Simulation summary

Q: What does PBEsol+SOC give for Mo (P6$_{3}$/mmc)?
A: The unit cell volume (2 atoms) is 31.32 Å³ and the volume per atom is 15.66 Å³.